According to r2SCAN+rVV10, cubic Na3SbS4 has a crystal density of 2.94 g/cm3, an energy relative to the most stable decomposition products of -15 meV/atom and a cohesive energy of the solid of 3.25 eV/atom.
According to r2SCAN+D4, CuBr (P63/mmc) has a crystal density of 6.28 g/cm3. Measurements on CuBr (F-43m) find a density of 5.05 g/cm³.
According to r2SCAN, Ta4CoIr (I422) has a crystal density of 16.49 g/cm3, an energy relative to the most stable decomposition products of 108 meV/atom, a cohesive energy of the solid of 7.60 eV/atom and a N(E_F) of 0.79 per eV per atom.
According to r2SCAN, Ba2Pt (R-3m) has a crystal density of 5.65 g/cm3, an energy relative to the most stable decomposition products of -37 meV/atom, a cohesive energy of the solid of 3.97 eV/atom and a N(E_F) of 0.46 per eV per atom.
According to r2SCAN, Rh2CoGe (I4/mmm) has a crystal density of 10.62 g/cm3, an energy relative to the most stable decomposition products of 56 meV/atom, a cohesive energy of the solid of 5.17 eV/atom and a N(E_F) of 0.34 per eV per atom.
According to r2SCAN+D4, Hg9O6Br2 (P-1) has a crystal density of 10.02 g/cm3 and an energy relative to the most stable decomposition products of 44 meV/atom.
At the PBE level, CrTi2O6 (C2/c) shows a crystal density of 3.97 g/cm3 and a N(E_F) of 0.10 per eV per atom.
According to r2SCAN, LiNiO2 (P21/c) has a crystal density of 4.86 g/cm3, an energy relative to the most stable decomposition products of 0 meV/atom and a cohesive energy of the solid of 4.53 eV/atom. Measurements on LiNiO2 (R-3m) find a density of 4.8 g/cm³.
At the r2SCAN+rVV10 level, VO2F (P212121) shows a crystal density of 3.59 g/cm3 and a cohesive energy of the solid of 5.49 eV/atom.
At the r2SCAN+rVV10 level, Na2SrHgSb2 (P21/m) shows a crystal density of 5.47 g/cm3, an energy relative to the most stable decomposition products of 13 meV/atom, a cohesive energy of the solid of 2.45 eV/atom and a N(E_F) of 0.02 per eV per atom.
At the r2SCAN level, SrHf2S4 (P2/m) shows a crystal density of 5.91 g/cm3, an energy relative to the most stable decomposition products of 56 meV/atom, a cohesive energy of the solid of 5.69 eV/atom and a N(E_F) of 0.34 per eV per atom.
According to r2SCAN, SmVO4 (I41/a) has a crystal density of 5.90 g/cm3 and an energy relative to the most stable decomposition products of 21 meV/atom.
At the PBE level, NdRhSn (P-62m) shows a crystal density of 8.96 g/cm3, an energy relative to the most stable decomposition products of -68 meV/atom and a N(E_F) of 0.86 per eV per atom.
At the rev-vdW-DF2 level, LiBa2Ca2N3 (P3m1) shows a crystal density of 3.99 g/cm3 and a N(E_F) of 0.564 per eV per atom.
At the r2SCAN+rVV10 level, Ba3RhO (Pnma) shows a crystal density of 6.35 g/cm3, a cohesive energy of the solid of 4.31 eV/atom and a N(E_F) of 0.498 per eV per atom.
At the r2SCAN level, LiBeGe2P (P3m1) shows a crystal density of 3.92 g/cm3, an energy relative to the most stable decomposition products of 138 meV/atom and a cohesive energy of the solid of 3.57 eV/atom.